DFT results

r2SCAN+rVV10 gives Hf3Ge2(111) grown on CuAl(10-1) an interface separation energy of 2.98 J/m², a closest atomic contact across the interface of 2.48 Å and a Φ(Hf3Ge2) − Φ(CuAl) of -0.498 eV.